With r2SCAN, we obtain for GeO₇Y₃ in C222₁, #20 an effective electron mass in the c direction of 3.8 m₀, an effective mass of electrons along the crystallographic b axis of 5.6 m₀ and an effective electron mass in the a direction of 7.6 m₀. With r2SCAN, we obtain for AlCuLa₂Se₅ in Cmc2₁, #36 an effective electron mass in the a direction of 0.50 m₀, an effective electron mass in the c direction of 1.2 m₀ and an effective mass of electrons along the crystallographic b axis of 2.2 m₀. With r2SCAN+rVV10, we obtain for Ba₃P₄Sn₂ in P2₁/c, #14 a me* (10° from [101̄]) of 0.43 m₀, a me* (11° from [101]) of 0.70 m₀ and an effective mass of electrons along the crystallographic b axis of 2.4 m₀. Calculations on FRb₃S in P4/mbm, #127 with r2SCAN+rVV10 yield an effective mass of electrons in the (001) plane of 0.34 m₀ and an effective electron mass in the c direction of 0.33 m₀. With r2SCAN, we obtain for Cd₄F₆S in P4₂/nmc, #137 an effective mass of electrons in the (001) plane of 0.33 m₀ and an effective electron mass in the c direction of 0.35 m₀. Calculations on Ca₂CdPSb in Cmc2₁, #36 with r2SCAN+rVV10 yield an effective electron mass in the a direction of 0.17 m₀, an effective electron mass in the c direction of 1.1 m₀ and an effective mass of electrons along the crystallographic b axis of 1.5 m₀. Calculations on Ge3Si in P-4m2 with r2SCAN yield an effective mass of electrons in the (001) plane of 0.13 m₀ and an effective electron mass in the c direction of 0.13 m₀. With r2SCAN+U+rVV10, we obtain for C₃H₄FeO₅ in Pc, #7 an effective electron mass in the c direction of 8.8 m₀ and an effective mass of electrons along the crystallographic b axis of 10 m₀. With r2SCAN+rVV10, we obtain for KNpS₃Zn in Cmcm, #63 an effective electron mass in the a direction of 0.21 m₀, an effective mass of electrons along the crystallographic b axis of 1.4 m₀ and an effective electron mass in the c direction of 1.4 m₀. Calculations on C₆H₁₅N₃O₁₀P₂ in P2₁, #4 with r2SCAN+rVV10 yield an effective mass of electrons along the crystallographic b axis of 7.7 m₀ and an effective electron mass in the a direction of 17 m₀. With r2SCAN, we obtain for MgO₅SiSn in C2/c, #15 a me* at 10° from the ab-plane normal of 0.37 m₀, an electron mass 10° off the a-axis of 0.39 m₀ and an effective mass of electrons along the crystallographic b axis of 0.41 m₀. Calculations on C9H11FN2O3 in P-1 with r2SCAN+rVV10 yield an effective electron mass at 14° to the c direction of 0.95 m₀ and an electron mass 5° off the a-axis of 10 m₀. Calculations on O₈Sr₃Ta₂ in C2/c, #15 with r2SCAN yield an effective mass of electrons along the crystallographic b axis of 2.2 m₀, an effective mass of conduction electrons along a direction inclined 9° to the reciprocal lattice vector a* of 3.6 m₀ and an effective electron mass at 9° to the c direction of 4.8 m₀. Calculations on Cu3Zn(OH)6Cl2 in P-3m1 with r2SCAN+rVV10 yield an effective mass of electrons in the (001) plane of 3.1 m₀ and an effective electron mass in the c direction of 45 m₀. With r2SCAN+rVV10, we obtain for Br₈Li₃Os in C222, #21 an effective electron mass in the a direction of 1.4 m₀, an effective mass of electrons along the crystallographic b axis of 3.2 m₀ and an effective electron mass in the c direction of 22 m₀. Calculations on Na2LiP in P63/mmc with r2SCAN yield an effective mass of electrons in the (001) plane of 0.25 m₀ and an effective electron mass in the c direction of 0.15 m₀.